{"formula": "CeRu2P2", "sg": "I4/mmm", "case": "(103) surface, ending in Ru over P", "xc": "DFT (r2SCAN)", "perpendicular relaxation of the outermost ruthenium atoms away from the slab's central plane [angstrom]": -0.43}
{"formula": "GeAsTe3", "sg": "P-31m", "case": "(10-12) surface, ending in Te over Te, GeAs, Te and Te", "xc": "r2SCAN+rVV10", "perpendicular relaxation of the outermost tellurium atoms away from the slab's central plane [angstrom]": -0.07}
{"formula": "Ir3InBa4O12 (20-1)", "sg": "C2/m, #12", "case": "outermost layer a half layer of In, subsurface Ba", "xc": "DFT (r2SCAN)", "perpendicular relaxation of the outermost indium atoms away from the slab's central plane [angstrom]": 0.14}
{"formula": "SrRuO3", "sg": "R-3c", "case": "(10-11) surface, ending in half a plane of SrO over O", "xc": "DFT (r2SCAN)", "perpendicular relaxation of the outermost strontium atoms away from the slab's central plane [angstrom]": -0.02, "perpendicular relaxation of the outermost oxygen atoms away from the slab's central plane [angstrom]": -0.17}